First-principles data

1. Pt3Hf on amorphous ZrO2: r2SCAN (remark: a learned potential made the glass; this method failed a lab check: effective work function on HfO₂) effective work function 4.64 eV
2. ZrO2–NbNi interface: r2SCAN (remark: a learned potential made the glass; this method failed a lab check: effective work function on HfO₂) effective work function 4.012 eV
3. Ta3Al on amorphous SiO2: r2SCAN (remark: a learned potential made the glass) effective work function 3.982 eV, workfunction of the detached gate metal 4.151 eV
4. SiO2–Au3Ca interface: r2SCAN (remark: a learned potential made the glass) effective work function 3.42 eV, workfunction of the detached gate metal 2.84 eV, unrelaxed W_sep 1.03 J/m^2
5. ZrO2–Co3Ca interface: r2SCAN (remark: a learned potential made the glass; this method failed a lab check: effective work function on HfO₂) effective work function 3.548 eV
6. HfO2–IrNi interface: r2SCAN (remark: a learned potential made the glass; this method failed a lab check: effective work function on HfO₂) effective work function 4.58 eV